Crystal; Space group; Method; Result
rhombohedral TaLuCS; R3m; PBE; unit-cell volume (hexagonal axes, Z = 3) 178.8 Å³
rock-salt BaS; -; LDA; unit-cell volume (8 atoms) 250.8 Å³
hexagonal WTaN2; P-6m2; PBEsol; "unit-cell volume 41.32 Å³; number of atoms in the cell 4"
cubic TcTi; Pm-3m; r2SCAN; "unit-cell volume 29.52 Å³; number of formula units Z 1; volume per atom 14.76 Å³"
cubic ordered Sc0.75Al0.25N; P-43m; r2SCAN; "unit-cell volume (8 atoms) 107.0 Å³; volume per atom 13.38 Å³"
Cr4B; P4/mcc; r2SCAN; "unit-cell volume (10 atoms) 125.6 Å³; volume per atom 12.56 Å³"
rhombohedral GeSb3Se6; R3; vdW-DF-cx; "unit-cell volume (hexagonal axes) 820.2 Å³; number of formula units Z 3"
cubic PaTlS3; Pm-3m; r²SCAN+rVV10; unit-cell volume (5 atoms) 141.8 Å³
monoclinic GaCuCl4; P2/m; PET-OMAD-S+D3(BJ) (machine-learned potential); "unit-cell volume 117.0 Å³; number of atoms in the cell 6"
fcc Pt; -; LDA; "unit-cell volume (4 atoms) 58.89 Å³; volume per atom 14.72 Å³"
hexagonal VNbS4; P-6m2; LDA; unit-cell volume (Z = 1) 103.1 Å³
trigonal ZnCdSSe; P3m1; Stillinger-Weber (force field); unit-cell volume (4 atoms) 94.40 Å³
rhombohedral CrAlAg2O4; R-3m; r2SCAN; unit-cell volume (hexagonal axes, Z = 3) 274.3 Å³
rhombohedral CSiGe2; R3m; PBE; "unit-cell volume (hexagonal axes, 12 atoms) 204.2 Å³; volume per atom 17.02 Å³"
monoclinic Sn4O9P2; P2_1/c; r2SCAN; unit-cell volume (Z = 4) 955.2 Å³
tetragonal PbCs2ClBr5; I4mm; HSE06; "unit-cell volume 695.6 Å³; number of atoms in the cell 18"
orthorhombic Cd5Zn3SeTe7; Pmm2; r2SCAN; "unit-cell volume 508.6 Å³; number of formula units Z 1"
monoclinic Ti2ZrGeO8; Cm; MACE-MPA-0+D3(BJ) (machine-learned potential); "unit-cell volume (Z = 2) 291.4 Å³; volume per atom 12.14 Å³"
α-MoMnO4; C2/m; r2SCAN; "unit-cell volume (48 atoms) 679.2 Å³; volume per atom 14.15 Å³"
alpha-CF4; -; r²SCAN+D3(BJ); unit-cell volume (20 atoms) 252.8 Å³
monoclinic In2KRbSb2H2; Pm; PET-OMat-S (machine-learned potential); "unit-cell volume (8 atoms) 247.4 Å³; volume per atom 30.93 Å³"
C15 Laves phase Pd2Ba; -; RPBE; "unit-cell volume 549.3 Å³; number of formula units Z 8"
In4GaAs2Sb3; R3m; r2SCAN; "unit-cell volume (hexagonal axes) 937.3 Å³; number of formula units Z 3"
tetragonal ZnNaRbO2; I4mm; N12; "unit-cell volume 197.8 Å³; number of atoms in the cell 10; volume per atom 19.78 Å³"
hexagonal SnC; P6_3mc; PET-OMat-S (machine-learned potential); "unit-cell volume 196.8 Å³; number of formula units Z 6; volume per atom 16.40 Å³"
hexagonal Ir6VNb; P-6m2; r2SCAN; "unit-cell volume (8 atoms) 114.6 Å³; volume per atom 14.33 Å³"
PtAuZn; Amm2; r2SCAN; unit-cell volume (Z = 4) 184.7 Å³
trigonal ZnMgO2; P3m1; PBEsol; "unit-cell volume 47.43 Å³; number of formula units Z 1; volume per atom 11.86 Å³"
tetragonal SnPb4Se5; I4/mmm; PBE; unit-cell volume (Z = 2) 589.3 Å³
La3CuSnSe7; P63; PET-OMAD-S (machine-learned potential); unit-cell volume (24 atoms) 621.6 Å³
orthorhombic TaMo2NbS8; Imm2; PBE+D3(BJ); "unit-cell volume 431.8 Å³; number of formula units Z 2"
hexagonal AgTi6Ge; P-6m2; r2SCAN; "unit-cell volume 131.5 Å³; number of formula units Z 1; volume per atom 16.43 Å³"